Calculated properties

crystal & space group & case & functional & remark & result \\
\hline
CsBaBr3 & R3c & - & a thermal average over PBEsol's bands (fitted to HSE06's) & - & electrons' conductivity mass on HSE06's bands 0.425 mₑ \\
P6/mmm HfB2(10-11) on F-43m TaRuSb(110) & - & - & r2SCAN+rVV10 & - & shortest distance across 2.28 Å; interface dipole 0.08 eV \\
K6Po2Se & Immm & - & r2SCAN+rVV10 & - & formation energy -1.1 eV/atom \\
Cs2Se3Sn & C2/m & - & r2SCAN+rVV10 & - & mean on site force constant (Cs) 24 N/m; mean on site force constant (Sn) 205 N/m; mean on site force constant (Se) 87 N/m \\
HfMg2Ti & R3m & - & DFT-r2SCAN & - & width of hyperbolic range 0.00 eV; mean interband ε2 from 800 to 2500 nm 56 \\
Ba2SrPuO6 & P21/c & - & DFT-r2SCAN & - & nearest neighbours (Pu–O) 2.05 Å; nearest neighbours (Sr–O) 2.46 Å; nearest neighbours (Ba–O) 2.66 Å \\
rocksalt NSc & - & at a temperature of 300 K & DFT-r2SCAN & - & cubic forces at classical thermal displacements percent of harmonic 10; four phonon percent of heat carrying phonons scattering 5; tunnelling percent of conductivity 0.00 \\
Ni2O7V2 & C2/m & - & r2SCAN+U shifted to the HSE06 gap & - & refractive index at long wavelengths 2.27; electronic permittivity 5.14; refractive index at 589 nm 2.40; birefringence at long wavelengths 0.085; birefringence at 589 nm 0.100; Abbe number 12 \\
Be3O4Zn & Pmn21 & - & DFT-r2SCAN & - & density 4.10 g/cm³; cohesive energy 5.62 eV/atom \\
Al5Ir2Y & Immm & - & DFT-r2SCAN & - & electrons per atom (filled shells, Y 4d) 1.9; band centre from the Fermi level (filled shells, Y 4d) -2.47 eV; electrons per atom (filled shells, Ir 5d) 8.3; band centre from the Fermi level (filled shells, Ir 5d) -3.29 eV; electrons per atom (filled shells, Al 3p) 2.1; band centre from the Fermi level (filled shells, Al 3p) -3.82 eV \\
As2CaPd2 (101) surface & I4/mmm & top layer Ca, then Pd & DFT-r2SCAN & - & work function 2.4 eV \\
amorphous Si3N4 & - & As on Si's site, mean over sites & DFT-HSE06 & this method failed its lab check in oxides; a learned potential made the glass & transition level above valence band (+1/0) 2.39 eV; transition level below conduction band (+1/0) 1.82 eV; transition level above valence band (0/-1) 1.82 eV; transition level below conduction band (0/-1) 2.39 eV; transition level above valence band (+1/-1) 2.11 eV; transition level below conduction band (+1/-1) 2.10 eV \\
AlN2Y & P3m1 & - & DFT-PBEsol & - & lowest optical phonon at the zone centre (negative if imaginary) 169.9 cm⁻¹; mean electronic relative permittivity 6.255; mean lattice thermal conductivity at 300 K 22.61 W/(m K); lattice thermal conductivity across the c axis at 300 K 24.16 W/(m K); lattice thermal conductivity along the c axis at 300 K 19.52 W/(m K); mean lattice thermal conductivity at 300 K with a single isotope of each element 22.62 W/(m K) \\
CaMgCuGe2 & I-4m2 & - & DFT-r2SCAN & - & field gradient Vzz (Ge) -6.99 ×10²¹ V/m²; field gradient's asymmetry (Ge) 0.58; quadrupole coupling size (Ge) 33.1 MHz; highest NQR line (Ge) 5.37 MHz \\
LuNi & Pnma & - & DFT-r2SCAN & - & absorption of a small sphere in water (400 to 700 nm) 17 μm²/μm³; absorption of a small sphere in water (700 to 1350 nm) 4.8 μm²/μm³ \\
O4WZr & I41/amd & - & r2SCAN+U, with HSE06's ε∞ & - & highest vibration at Γ, with the longitudinal shift 688 cm⁻¹; largest principal refractive index 2.34 \\
BBeNb2 & Amm2 & - & DFT-r2SCAN & - & formation energy -0.6 eV/atom \\
HI2K & R-3m & - & DFT-r2SCAN & - & lowest optical phonon at the zone centre (negative if imaginary) 40.18 cm⁻¹; mean electronic relative permittivity 2.651; long-wavelength refractive index (mean over directions) 1.628; birefringence (extraordinary less ordinary index) 0.372 \\
Ba2CoF6 & C2/m & - & r2SCAN+U & - & quadrupole coupling size (Co) 111 MHz; highest NQR line (Co) 23.8 MHz \\
Ba2CuGa6Ru & R-3m & - & DFT-r2SCAN & - & states at the Fermi level per eV per atom of its element (Ba 5d) 0.29; states at the Fermi level per eV per atom of its element (Ru 4d) 1.14; states at the Fermi level per eV per atom of its element (Cu 3d) 0.12; states at the Fermi level per eV per atom of its element (Ga 4s) 0.049; states at the Fermi level per eV per atom of its element (Ga 4p) 0.35 \\
Al2Ga3P3S3 & Pmm2 & fluorine on the sulfur site, Wyckoff site 1b, x = 0, y = 0.5, z = 0.22 & r2SCAN with HSE06 band edges & - & unpaired electrons (charge +1) 0.00; unpaired electrons (charge 0) 1; unpaired electrons (charge -1) 0.00 \\
Au2Ga2Sn & P63/mmc & - & DFT-r2SCAN & - & interband ε2 (0.5 eV) 72; interband ε2 (0.75 eV) 51; interband ε2 (1 eV) 35; interband ε2 (1.25 eV) 38; interband ε2 (1.5 eV) 42; interband ε2 (2 eV) 33 \\
CuGeSe4Zn2 & I-42m & - & DFT-r2SCAN & - & permittivity at 633 nm (ε1) 7.5; permittivity at 633 nm (ε2) 4.2 \\
AlLa2MgN & P4/mmm & - & DFT-r2SCAN & - & field gradient Vzz (La) -21.2 ×10²¹ V/m²; field gradient's asymmetry (La) 0.41; quadrupole coupling size (La) 106 MHz; highest NQR line (La) 22.3 MHz; field gradient Vzz (Mg) -3.04 ×10²¹ V/m²; field gradient's asymmetry (Mg) 0.00 \\